First-principles data

| Formula | Space group | Case | Method | Remark | Result |
|---|---|---|---|---|---|
| AlSrZn11 | C2/m | - | DFT-r2SCAN | - | electrons per atom (filled shells, Zn 3d) 10; band centre from the Fermi level (filled shells, Zn 3d) -7.75 eV; electrons per atom (filled shells, Al 3p) 3.6; band centre from the Fermi level (filled shells, Al 3p) -3.83 eV |
| BiSn2Sr2 | P4/mbm | - | r2SCAN+rVV10 | - | shear modulus 19.0 GPa; Young's modulus 49.3 GPa; Poisson ratio 0.30; density 6.24 g/cm³; hydrostatic bulk modulus 40.9 GPa; universal anisotropy index 1.8 |
| WC-type zirconium monotelluride | - | +0.8% equibiaxial strain in (10-10) | DFT-HSE06 | - | lowest optical phonon at the zone centre (negative if imaginary) 201.9 cm⁻¹ |
| Br11Na | P-1 | - | r2SCAN+rVV10 | - | electron density of states mass 1.9 m_e; effective density of conduction states at 300 K 6.6e+19 per cm³; distance to the next conduction band 0.27 eV; hole mass 2.3 m_e; hole density of states mass 3.3 m_e; effective density of valence states at 300 K 1.5e+20 per cm³ |
| Fr2I5Ni | I4mm | - | r2SCAN+U+rVV10 | - | sizes of spin moments (with spin-orbit coupling, Ni) 1.31 μB; net spin moment (with spin-orbit coupling) 1.08 μB per formula unit |
| Ag2HgS2SnTe2 | C2 | S vacancy defect (Vac_S), optimal growth conditions for forming the defect | r2SCAN+rVV10 with HSE06 band edges | further charges may be stable | formation energy with Fermi level at valence band top (charge +2) 1.39 eV; formation energy with Fermi level at valence band top (charge +1) 1.11 eV; formation energy with Fermi level at valence band top (charge 0) 0.97 eV |
| Ir2Si2Sm | P4/nmm | - | DFT-r2SCAN | - | interband ε2 (0.5 eV) 40; interband ε2 (0.75 eV) 32; interband ε2 (1 eV) 36; interband ε2 (1.25 eV) 27; interband ε2 (1.5 eV) 18; interband ε2 (2 eV) 15 |
| Au2CoLa6 | P21/c | - | DFT-r2SCAN | - | mean Bader basin volume (La) 30.2 Å³; mean Bader basin volume (Co) 23.1 Å³; mean Bader basin volume (Au) 38.5 Å³ |
| Sr3IrO6 | R-3 | - | DFT-HSE06 | - | computed band gap 2.1 eV |
| CrInMgO4 | P4122 | temp. 600 K | r2SCAN+U | - | lattice thermal conductivity (a) 11 W/(m K); lattice thermal conductivity (b) 11 W/(m K); lattice thermal conductivity (c) 12 W/(m K) |
| AgAl4Y5 | P4/mmm | - | DFT-r2SCAN | - | interband ε2 (3 eV) 14; interband ε2 (5 eV) 4.3 |
| HfPd5Ag2 | I4/mmm | - | DFT-r2SCAN | - | formation energy -0.5 eV/atom |
| Ge6Mn6Sc | P6/mmm | - | r2SCAN+DMFT at 600 K with a fixed double counting | - | magnetic ions' share of the states at the poorer edge of the gap by DMFT, taken as 0 if there is no gap or a wide band sets it 0.00 % |
| Cl4InSeTa | C2 | - | DFT (LDA) | - | computed smallest direct gap 1.275 eV |
| MnIO2 | R-3m | - | r2SCAN+U | - | electrons per atom (filled shells, Mn 3d) 5.1; band centre from the Fermi level (filled shells, Mn 3d) -3.37 eV; electrons per atom (filled shells, I 5p) 4.0; band centre from the Fermi level (filled shells, I 5p) -3.89 eV; electrons per atom (filled shells, O 2p) 5.0; band centre from the Fermi level (filled shells, O 2p) -3.99 eV |
| Li4SeO5 | C2/c | C on O's site, site 8f at 0.09 0.18 0.93, in the growth that favours it most | r2SCAN with HSE06 band edges | further charges may be stable | formation energy with Fermi level in mid gap 6.61 eV |